First-principles data

When SrCo3O6 [C2] is calculated with r2SCAN+U, the cell volume V is 475.6 Å³, the number of formula units Z is 4 and the volume per atom is 11.89 Å³.
When WGeSi2O8 [#12] is calculated with DFT (PBEsol), the cell volume V (24 atoms) is 221.0 Å³ and the volume per atom is 9.207 Å³.
We ran revPBE on Cu2SrO2 [#141] and found that its cell volume V is 313.0 Å³ and its number of atoms in the cell is 20.
We ran PET-OMAD-S (machine-learned potential) on SRO (SrRuO3) [#63] and found that its cell volume V (Z = 4) is 236.7 Å³ and its volume per atom is 11.84 Å³.
We ran r2SCAN meta-GGA on Ir8Fe [#139] and found that its cell volume V (18 atoms) is 252.2 Å³.
When ZrSiGe2O8 [#2] is calculated with DFT (PBE), the cell volume V is 121.3 Å³ and the number of atoms in the cell is 12.
When BaCuPSe4 [I-4] is calculated with r2SCAN0, the cell volume V is 420.6 Å³ and the number of atoms in the cell is 14.
When sodium pyrosulfate (Na2S2O7) [#15] is calculated with r2SCAN meta-GGA, the cell volume V (Z = 4) is 533.7 Å³.
We ran r2SCAN+rVV10 on nevskite (bismuth monoselenide) and found that its cell volume V is 360.6 Å³ and its number of formula units Z is 6.
When Hf5SiN8 [#166] is calculated with DFT (PBEsol), the cell volume V (hexagonal axes, 42 atoms) is 512.5 Å³.
We ran r2SCAN+rVV10 on C6H16Cl2GeN8 [C2/c] and found that its cell volume V (Z = 4) is 1263 Å³.
We ran r2SCAN meta-GGA on ZnNi3Sr2Ge4 [#115] and found that its cell volume V (Z = 1) is 177.7 Å³.
When RhAsTe [Pca21] is calculated with N12, the cell volume V is 230.3 Å³, the number of atoms in the cell is 12 and the volume per atom is 19.19 Å³.
When Al3GaIn2N6 [#8] is calculated with DFT (PBEsol), the cell volume V is 290.9 Å³, the number of atoms in the cell is 24 and the volume per atom is 12.12 Å³.
We ran SevenNet-l3i5 (machine-learned potential) on CsCl-type iron monoaluminide and found that its cell volume V is 23.66 Å³ and its number of atoms in the cell is 2.
When SnSi3 [P3m1] is calculated with PET-OMat-S (machine-learned potential), the cell volume V is 95.72 Å³ and the number of atoms in the cell is 4.
When ordered Nb0.75Ta0.25Al2 [#8] is calculated with PET-OMAD-S (machine-learned potential), the cell volume V (24 atoms) is 380.6 Å³.
When CaAl2O7B2 [#155] is calculated with r2SCAN+rVV10, the cell volume V (hexagonal axes) is 468.0 Å³, the number of formula units Z is 3 and the volume per atom is 13.00 Å³.
We ran r2SCAN meta-GGA on magnesium hexafluorotitanate (MgTiF6) [#225] and found that its cell volume V (Z = 4) is 452.4 Å³.
When hcp Cd [P63/mmc] is calculated with CHGNet 0.3.0 (machine-learned potential), the cell volume V (2 atoms) is 45.26 Å³ and the volume per atom is 22.63 Å³.
We ran r2SCAN meta-GGA on Sc2Mg2Au3Zn [P-4m2] and found that its cell volume V is 145.2 Å³ and its number of atoms in the cell is 8.
When Nb4Ti [#69] is calculated with r2SCAN meta-GGA, the cell volume V is 357.8 Å³ and the number of formula units Z is 4.
When Nb3TaC2N2 [#187] is calculated with r2SCAN meta-GGA, the cell volume V is 87.19 Å³ and the number of formula units Z is 1.
When Nb5Se4 [#87] is calculated with r2SCAN+rVV10, the cell volume V (Z = 2) is 337.1 Å³ and the volume per atom is 18.73 Å³.
When Sn3GeO8 [#71] is calculated with r2SCAN meta-GGA, the cell volume V is 274.6 Å³, the number of formula units Z is 2 and the volume per atom is 11.44 Å³.
When strontium indate (SrIn2O4) [#166] is calculated with rev-vdW-DF2, the cell volume V (hexagonal axes, 21 atoms) is 338.8 Å³.
We ran r2SCAN meta-GGA on Ti2HfO [#65] and found that its cell volume V is 116.0 Å³, its number of atoms in the cell is 8 and its volume per atom is 14.50 Å³.
We ran MACE-MPA-0 (machine-learned potential) on Al3CuCo [#156] and found that its cell volume V is 70.53 Å³ and its number of formula units Z is 1.
We ran r2SCAN meta-GGA on CrScTeO6 [#150] and found that its cell volume V (27 atoms) is 300.8 Å³.
When HgMg2Li3 [#156] is calculated with r2SCAN meta-GGA, the cell volume V is 112.6 Å³ and the number of atoms in the cell is 6.
When MgRu2B2 [P4/mbm] is calculated with MACE-MPA-0 (machine-learned potential), the cell volume V (Z = 2) is 103.5 Å³.
We ran DFT (PBE) on Pt3CoSrAs6 [#15] and found that its cell volume V is 849.6 Å³, its number of atoms in the cell is 44 and its volume per atom is 19.31 Å³.